Calculated properties

- strontium monotelluride (#194), +1.2% axial strain in the [11-20] direction: PBEsol on HSE06 bands + SOC 300 K electron mobility averaged over x, y and z 49.64 cm²/Vs, μ_n (∥ stress, 300 K) 65.45 cm²/Vs, average electron mobility perpendicular to the stress at 300 K 41.74 cm²/Vs, Tr(μ_h)/3 at T = 300 K 58.91 cm²/Vs, longitudinal hole mobility μ_h (along the stress, T = 300 K) 60.56 cm²/Vs, average hole mobility perpendicular to the stress at 300 K 58.08 cm²/Vs
- chalcopyrite AlGaP2, ε_biax = +3% in the (001) plane: PBEsol on HSE06 bands + SOC 300 K electron mobility averaged over x, y and z 355.5 cm²/Vs, mean μ_e in the strained plane at 300 K 481.1 cm²/Vs, out-of-plane electron mobility at 300 K under in-plane strain 104.3 cm²/Vs, Tr(μ_h)/3 at T = 300 K 440.0 cm²/Vs, ⟨μ_h⟩ in the strained plane (300 K) 352.0 cm²/Vs, hole mobility μ_h normal to the plane of strain at 300 K 616.0 cm²/Vs
- NaBeN (sodium beryllium nitride) (#194): PBEsol on HSE06 bands + SOC 300 K electron mobility averaged over x, y and z 199.7 cm²/Vs, basal-plane electron mobility at 300 K 166.3 cm²/Vs, electron mobility along the c axis at 300 K 266.6 cm²/Vs
- MgHgS2 (magnesium mercury sulfide) (#115): PBEsol on HSE06 bands + SOC 300 K electron mobility averaged over x, y and z 207.3 cm²/Vs, basal-plane electron mobility at 300 K 205.6 cm²/Vs, electron mobility along the c axis at 300 K 210.7 cm²/Vs, μ_n (∥ stress, 300 K) 205.6 cm²/Vs, average electron mobility perpendicular to the stress at 300 K 208.1 cm²/Vs